DFT results

Compound, Symmetry, Method, Unit-cell volume [Å³], Number of atoms in the cell
Mo3S4Se2, P3m1, r2SCAN+D3(BJ), 173.2, 9